Simulation summary

Q: What does r2SCAN give for Th2O(PO4)2 in Cmce?
A: The G-modulus is 36.3 GPa, the Young modulus is 99.8 GPa, the Poisson coefficient is 0.37, the volumetric mass density is 5.15 g/cc, the bulk modulus −V(∂P/∂V) is 131 GPa and the AU is 1.7.

Task: estimate the MACE-MPA-0 (machine-learned potential) result for LiMgNiPb in F-43m (remark: without LO-TO splitting).
Answer: highest optical phonon frequency at Γ 320 cm-1